Task: estimate the DFT (r2SCAN) result for YAlO3 [Pnma].
Answer: volume of the unit cell 203.6 Å³ and number of atoms in the cell 20

Q: What does DFT (r2SCAN) give for rhombohedral MoMnFe [R-3m]?
A: The volume of the conventional unit cell (hexagonal axes, Z = 18) is 695.0 Å³ and the volume per atom is 12.87 Å³.